When Fr2V3O8 (No. 100) is calculated with r2SCAN+U, the energy above the convex hull is 0.0 meV atom⁻¹, the density is 4.81 g/cc and the formation energy with SOC is -2.437 eV/atom.
We ran r2SCAN meta-GGA on CsK3Au2H6 (P-3m1) and found that its energy above the convex hull is 60 meV atom⁻¹, its cohesive energy per atom is 2.26 eV/atom, its density is 3.81 g/cc and its formation energy with SOC is -0.257 eV/atom.
We ran r2SCAN meta-GGA on ZnPdF4 (No. 15) and found that its energy above the convex hull is 65 meV atom⁻¹, its cohesive energy per atom is 3.45 eV/atom and its density is 5.55 g/cc.
We ran r2SCAN+U+rVV10 on AlVCl6 (C2/c) and found that its energy above the convex hull is 1 meV atom⁻¹ and its density is 2.67 g/cc.
When Pu2H2IBr3 (No. 156) is calculated with r2SCAN+rVV10, the energy above the convex hull is 3 meV atom⁻¹, the cohesive energy per atom is 3.71 eV/atom and the density is 7.27 g/cc.
When MnCmO3 (No. 62) is calculated with r2SCAN+U, the energy above the convex hull is 0.0 meV atom⁻¹, the density is 9.72 g/cc, the net magnetisation is 3 μB per formula unit and the formation energy with SOC is -2.874 eV/atom.
We ran r2SCAN+rVV10 on C5H4N2O5Sr (No. 14) and found that its energy above the convex hull is 150 meV atom⁻¹, its cohesive energy per atom is 5.33 eV/atom and its density is 2.61 g/cc.
When Sr2Hf7O16 (No. 148) is calculated with r2SCAN meta-GGA, the energy above the convex hull is 4 meV atom⁻¹, the cohesive energy per atom is 7.48 eV/atom, the density is 8.92 g/cc and the formation energy with SOC is -3.734 eV/atom.
When Fr3GeF7 (No. 127) is calculated with r2SCAN meta-GGA, the energy above the convex hull is 0.0 meV atom⁻¹, the density is 6.26 g/cc and the formation energy with SOC is -2.945 eV/atom.
We ran r2SCAN+U on ZnFeNpO6 (No. 163) and found that its energy above the convex hull is 128 meV atom⁻¹, its density is 7.30 g/cc and its formation energy with SOC is -2.140 eV/atom.
We ran r2SCAN+rVV10 on Cs3PaTe8 (I-42m) and found that its energy above the convex hull is 24 meV atom⁻¹, its cohesive energy per atom is 3.31 eV/atom, its density is 5.19 g/cc and its formation energy with SOC is -0.880 eV/atom.
We ran r2SCAN meta-GGA on NaNb3Cl8 (No. 166) and found that its energy above the convex hull is 35 meV atom⁻¹, its cohesive energy per atom is 4.16 eV/atom and its density is 3.44 g/cc.
We ran r2SCAN meta-GGA on Ge2ON2 (No. 36) and found that its energy above the convex hull is 4 meV atom⁻¹, its cohesive energy per atom is 4.69 eV/atom and its density is 4.55 g/cc.
When Na3LuBr6 (No. 163) is calculated with r2SCAN+rVV10, the energy above the convex hull is 7 meV atom⁻¹, the cohesive energy per atom is 3.59 eV/atom and the density is 4.02 g/cc.
When Sc2Se3 (P-3m1) is calculated with r2SCAN+rVV10, the energy above the convex hull is 73 meV atom⁻¹, the cohesive energy per atom is 5.21 eV/atom and the density is 4.43 g/cc. In experiments on Sc2Se3 (Fddd), the cohesive energy is 4.91 eV per atom (heats of formation). In experiments on Sc2Se3 (Sc2S3 type, orthorhombic, Fddd), the density is 4.55 g/cm³ (298 K).
When BaGeO3 (No. 15) is calculated with r2SCAN meta-GGA, the energy above the convex hull is 63 meV atom⁻¹, the cohesive energy per atom is 5.33 eV/atom and the density is 5.18 g/cc. As measured, BaGeO3 (hexagonal) has a density of 4.73 g/cm³.